1. Li7Sn3 (P2_1/m): PBE volume of the unit cell (20 atoms) 366.8 Å³
2. ZrRh2Cu (P4/mmm): HSE06 unit cell volume (4 atoms) 58.76 Å³
3. MnP-type IrSi (Pnma): revPBE unit cell volume 116.2 Å³, number of formula units Z 4, volume per atom 14.53 Å³
4. GaBSb2 (R3m): PBE volume of the conventional unit cell (hexagonal axes, 12 atoms) 287.3 Å³
5. SnO2 (P3121): MACE-MPA-0 (machine-learned potential) cell volume 174.2 Å³, number of formula units Z 3
6. K3Na3Ni4O8 (P1): r2SCAN volume of the conventional unit cell (18 atoms) 268.0 Å³
7. Sb4Te3SeBr4 (P3m1): rVV10 unit cell volume 397.5 Å³, number of atoms in the cell 12, volume per atom 33.13 Å³
8. Ag2Zn2Mo3O12 (P1): HSE06 unit cell volume (38 atoms) 557.5 Å³, volume per atom 14.67 Å³
9. Ti4ZrCu (P4/mmm): vdW-DF2 cell volume V 109.2 Å³, number of formula units Z 1
10. ZrTa (P-3m1): PBEsol unit cell volume (4 atoms) 79.37 Å³, volume per atom 19.84 Å³
11. Ga4AlAs2Sb3 (P1): PBE conventional cell volume (10 atoms) 273.2 Å³
12. CaAgPO4 (Cmcm): r2SCAN unit cell volume 359.8 Å³, number of atoms in the cell 28, volume per atom 12.85 Å³